Calculated properties

| formula | symmetry | method | remark | result |
|---|---|---|---|---|
| L12 Rh<sub>3</sub>Nb | - | PET-OMat-S (machine-learned potential) | - | volume of the conventional unit cell (4 atoms) 59.25 Å³ |
| intermetallic Zr<sub>4</sub>Ti<sub>2</sub>NbBi | Amm2 | vdW-DF2 | - | cell volume V 364.9 Å³; number of atoms in the cell 16 |
| Sb2Se3 | Pnma | PET-OMAD-S+D3(BJ) (machine-learned potential) | - | unit-cell volume (Z = 4) 491.6 Å³ |
| iron silver selenide Fe<sub>5</sub>AgSe<sub>2</sub> | P4mm | r2SCAN+rVV10 | - | cell volume 541.4 Å³; number of atoms in the cell 32 |
| In<sub>2</sub>SbBi | I-42d | DFT-r2SCAN | - | volume of the unit cell (16 atoms) 589.6 Å³ |
| TaReSi | Pnma | DFT-r2SCAN | - | unit-cell volume 181.7 Å³; number of atoms in the cell 12 |
| intermetallic YRh<sub>2</sub>Sn | I4/mmm | MACE-MPA-0 (machine-learned potential) | doubtful: it relaxed to a cell whose proportions differ from the given one's by over 8% | volume of the unit cell 148.2 Å³; number of formula units Z 2; volume per atom 18.52 Å³ |
| cadmium tantalum oxide CdTa<sub>2</sub>O<sub>6</sub> | C2/m | MACE-MPA-0 (machine-learned potential) | - | unit cell volume 250.9 Å³; number of atoms in the cell 18 |